Simulation summary

Task: estimate the r2SCAN result for CoNiAs2 [P-3m1].
Answer: permittivity at 633 nm (ε1) -6.0 and permittivity at 633 nm (ε2) 15

Task: estimate the r2SCAN result for Tl3PO4 [P63] (remark: signs depend on the cell's orientation).
Answer: piezoelectric stress coefficient (e14) -0.01 C/m², piezoelectric stress coefficient (e15) 0.02 C/m², piezoelectric stress coefficient (e31) -0.16 C/m² and piezoelectric stress coefficient (e33) -0.38 C/m²

Q: What does r2SCAN give for Re2CeBa3N8 [P-3m1]?
A: The field gradient Vzz (Ce) is -17.1 ×10²¹ V/m², the field gradient's asymmetry (Ce) is 0.00, the field gradient Vzz (Re) is -5.35 ×10²¹ V/m², the field gradient's asymmetry (Re) is 0.00, the quadrupole coupling size (Re) is 251 MHz and the highest NQR line (Re) is 75.3 MHz.

Task: estimate the r²SCAN+rVV10 result for TiN (100) on K2PtCl6 (100).
Answer: shortest distance across 2.28 Å and interface dipole -1.16 eV

Q: What does r2SCAN give for triclinic tungsten trioxide (600 K)?
A: The median free path (heat carriers) is 5.9 nm, the median speed (heat carriers) is 2.8 km/s and the median lifetime (heat carriers) is 2.0 ps.

Task: estimate the r2SCAN result for cubic zirconium nitride.
Answer: resistivity rise at 300 K 0.42 % per K, resistivity at 77 K 1.4 μΩ cm, resistivity of 8nm wire along best of three axes at 300 K 21 μΩ cm, current weighted mean free path at 300 K 4.8 nm, Drude lifetime at 300 K 4.3 fs and electronic thermal conductivity by Wiedemann Franz at 300 K 51 W/(m K)

Task: estimate the r2SCAN result for GaMgY [P-62m].
Answer: density 4.51 g/cm³, energy above competing phases -52 meV/atom, cohesive energy 3.48 eV/atom and states at Fermi level 0.11 per eV per atom

Task: estimate the GW (G0W0@r²SCAN) result for Pt3MgO6 [Cmmm].
Answer: calculated band gap 1.19 eV